Calculated properties

When Cu2CdGeS3Se (space group Cm) is calculated with PBEsol+D3(BJ) (remark: doubtful: the gap is so narrow that the bands may be inverted), the hole effective mass m_h* harmonically averaged over directions is 0.242 m_e.
We ran DFT (PBEsol) on K2PdF3Cl (space group Amm2, #38) (remark: doubtful) and found that its hole effective mass m_h* harmonically averaged over directions is 1.705 m_e.
When Sr3La3P3TeSe2 (space group Cm, #8) is calculated with DFT (PBEsol), the hole effective mass m_h* harmonically averaged over directions is 0.583 m_e, the isotropic shear modulus μ (Hill approximation) is 33.90 GPa, the VRH Young's modulus is 84.49 GPa, the highest Gamma-point phonon wavenumber of the calculated cell is 255.3 cm-1, the ΔH_mix relative to SrLaPSe (R3m) and SrLaPTe (R3m) is 8.353 meV atom⁻¹ and the Poisson's ratio ν_H in the Hill approximation is 0.246.
When CuInSO (space group C2/m, #12) is calculated with r²SCAN+D3(BJ) (remark: doubtful), the hole effective mass m_h* harmonically averaged over directions is 0.957 m_e.
We ran DFT (LDA) on SnCd2Zn2Te5 (space group R3m, #160) and found that its hole effective mass m_h* harmonically averaged over directions is 0.452 m_e.
We ran optPBE-vdW on ordered ZnS0.2Te0.8 (space group I-4, #82) and found that its hole effective mass m_h* harmonically averaged over directions is 0.208 m_e and its median photon energy of the optical transitions is 4.254 eV.
We ran r²SCAN+D3(BJ) on YAlCl6 (space group C2, #5) (-1% biaxial strain in the (001) plane) (remark: doubtful) and found that its hole effective mass m_h* harmonically averaged over directions is 1.825 m_e.
When ScSiO (space group R-3m, #166) is calculated with DFT (r2SCAN), the hole effective mass m_h* harmonically averaged over directions is 0.864 m_e and the median photon energy of the optical transitions is 3.809 eV.
We ran TM on Li2InBiBr6 (space group R-3, #148) and found that its hole effective mass m_h* harmonically averaged over directions is 0.569 m_e.
When BaAl2Hf2O8 (space group P-3, #147) is calculated with LAK, the hole effective mass m_h* harmonically averaged over directions is 4.896 m_e.
When CsBiSSe (space group R3m, #160) (-0.8% biaxial strain in the (0001) plane) is calculated with r²SCAN+SOC (remark: doubtful), the hole effective mass m_h* harmonically averaged over directions is 0.700 m_e.
When ordered Mg0.125Zn0.875S0.5Se0.5 (space group P3m1, #156) is calculated with DFT (PBEsol), the hole effective mass m_h* harmonically averaged over directions is 0.427 m_e, the isotropic shear modulus μ (Hill approximation) is 28.31 GPa, the VRH Young's modulus is 74.59 GPa, the elastic tensor component C11 is 108.8 GPa and the elastic tensor component C12 is 51.72 GPa.
When H2AlBr5 (space group P1, #1) is calculated with r²SCAN+D3(BJ) (remark: doubtful), the hole effective mass m_h* harmonically averaged over directions is 3.928 m_e.
We ran DFT (LDA) on N (space group Immm) (remark: doubtful) and found that its hole effective mass m_h* harmonically averaged over directions is 5.046 m_e.
We ran DFT (PBEsol) on K2PF5 (space group I4mm, #107) (remark: doubtful) and found that its hole effective mass m_h* harmonically averaged over directions is 4.794 m_e.
We ran DFT (PBEsol) on ordered Cd0.25Mg0.25Zn0.5Te (space group I-4, #82) and found that its hole effective mass m_h* harmonically averaged over directions is 0.225 m_e, its isotropic shear modulus μ (Hill approximation) is 17.30 GPa, its VRH Young's modulus is 45.89 GPa, its elastic tensor component C11 is 59.41 GPa and its elastic tensor component C12 is 36.87 GPa.